Calculated properties

delafossite AgInO2 (R-3m, no. 166) by r2SCAN -> energy offset between the first and second valence bands 0.56 eV
β-Ag2CO3 by r2SCAN -> C11 147 GPa, C12 112 GPa, C13 47.0 GPa, C33 52.3 GPa, C44 0.5 GPa, C15 4.5 GPa
intermetallic CeRuSn (010) surface (C2/m, no. 12), film 9.5 angstroms in thickness by PBEsol -> surface energy per unit area 1.30 J m⁻²
Cd4Sn4S2Te5Se (P2/m) by PET-OMat-S (machine-learned potential) -> incompressibility 48 GPa
TiMo3Mn2B4 (Amm2) by r2SCAN -> maximum sphere-projected spin moment 2.64 Bohr magnetons, ΔE (lowest non-altermagnetic order minus lowest altermagnetic order) -23 meV per magnetic atom
BrCl4Pu2 (R-3m, no. 166) by r²SCAN+U -> spontaneous magnetization 0.62 T, Fermi-level spin polarization 100 %
cerium platinum chloride (CePtCl6) (C2/m, no. 12) by r²SCAN+rVV10 -> conduction-band effective mass along c 49 m₀
Sc6IrAg5 (Cmmm) by r2SCAN -> nearest-neighbour Sc–Ir distance 2.81 Å, nearest-neighbour Sc–Ag distance 2.87 Å
intermetallic Cu6GaSn (Pmm2, no. 25) by r2SCAN -> zz component of the Ga electric-field-gradient tensor in its principal axis system 1.48 ×10²¹ V/m², Ga-site field-gradient asymmetry parameter 0.56, Ga quadrupolar coupling constant C_Q (absolute value) 6.14 MHz, highest-frequency Ga NQR line 3.23 MHz, zz component of the Sn electric-field-gradient tensor in its principal axis system 1.55 ×10²¹ V/m², Sn-site field-gradient asymmetry parameter 0.36
rubidium copper thorium selenide (RbCuThSe3) (Cmcm, no. 63) by r²SCAN+rVV10 -> mean energy of the filled thorium 5f states measured from the valence band edge -1.33 eV, electron occupation of the 4p subshell per selenium atom 4.7, mean energy of the filled selenium 4p states measured from the valence band edge -2.26 eV
BaCoAtO6 (P312) by r²SCAN+U -> average QTAIM charge of Ba 1.71 e, average QTAIM charge of Co 1.55 e, average QTAIM charge of At 3.23 e, average QTAIM charge of O -1.08 e
Ru(10-10) deposited on LiF(100) by r²SCAN+rVV10 -> closest atomic contact across the interface 2.42 Å, interface dipole (ID) 1.76 eV
Ca6NP2S (P21/c, no. 14) by r2SCAN -> zz component of the S electric-field-gradient tensor in its principal axis system -2.70 ×10²¹ V/m², S-site field-gradient asymmetry parameter 0.93, S quadrupolar coupling constant C_Q (absolute value) 4.54 MHz, highest-frequency S NQR line 2.57 MHz
Fe5Co3 (P4/mmm) by PBEsol -> density of electronic states g(E) within roughly 0.4 eV on either side of the Fermi level 0.692 states/eV per atom, spin polarization near the Fermi level -35.62 %, largest atomic spin magnetic moment 2.707 Bohr magnetons
amorphous IGTO (Ga:In:Sn = 36:33:31) by r²SCAN+rVV10 (remark: a learned potential made the glass) -> harmonic specific heat at 500 K 0.469 J g⁻¹ K⁻¹, harmonic specific heat at 600 K 0.484 J g⁻¹ K⁻¹
intermetallic HgIn (10-11) surface (R-3m, no. 166), outermost layer Hg, subsurface In by r2SCAN -> E_vac − E_F 4.12 eV
calcium sulfide (CaS2) (Immm, no. 71) by r2SCAN -> mean atomic volume 23.5 A^3/atom
vanadium phosphide (VP2) (C2/m, no. 12), under uniaxial strain of -1.6% in the [001] direction by HSE06 -> mean atomic volume 13.1 A^3/atom
lanthanum scandium copper germanide (LaScCu2Ge2) (P-3m1, no. 164) by r2SCAN -> incompressibility 96 GPa
copper mercury aluminum sulfide (CuHg2AlS4) (I-4, no. 82), n-type conduction by r²SCAN with spin–orbit coupling (remark: The undoped crystal's own electrons and holes change the coefficient by 10 μV/K or more up to 10¹⁸ per cm³ at 600 K and up to 10¹⁹ at 900 K, and the second set's often at heavier doping and lower temperature too. Those values hang on the gap, and on giving electrons and holes the same relaxation time. r2SCAN usually makes a gap too narrow. HSE06 gives these bands a gap of 1.33 eV) -> maximum PF/τ at room temperature 1.3 ×10¹⁰ W/(m K² s), maximum PF/τ at 600 K 3.6 ×10¹⁰ W/(m K² s), maximum PF/τ at 900 K 6.6 ×10¹⁰ W/(m K² s)
intermetallic Zr8Cu2FeNi (P422, no. 89), +3.6% shear deformation between [001] and [110] by SevenNet-l3i5 (machine-learned potential) -> energy relative to the unstrained structure 1.229 meV/atom, shear stress 0.582 GPa
Ge4SiS6 (Cc), holes by HSE06 with spin–orbit coupling -> maximum PF/τ at room temperature 6.7 ×10¹⁰ W/(m K² s), maximum PF/τ at 600 K 10 ×10¹⁰ W/(m K² s), maximum PF/τ at 900 K 13 ×10¹⁰ W/(m K² s)
SrRh2Cu (R3m) by r2SCAN -> shear modulus μ 33.1 GPa, Young's modulus E 87.5 GPa, Poisson's ratio 0.32, D_calc 7.03 g cm⁻³, bulk modulus 74.3 GPa, A^U 5.9
As4Se3 (R-3m, no. 166) by vdW-DF-cx -> polycrystalline shear modulus in the Voigt-Reuss-Hill approximation 30.81 GPa, aggregate Young's modulus Y (VRH) 77.33 GPa, elastic stiffness coefficient c11 115.5 GPa, elastic stiffness coefficient c12 36.43 GPa, elastic stiffness coefficient c13 36.62 GPa, elastic stiffness coefficient c33 54.78 GPa